At the DFT (r2SCAN) level, SrMgAmRuO6 in #7 shows an effective density of states in the valence band at room temperature of 8.2e+19 cm^-3, an energy offset ΔE to the next same-spin valence band of 0.17 eV and a magnitude of the VBM offset between spin channels of 0.69 eV.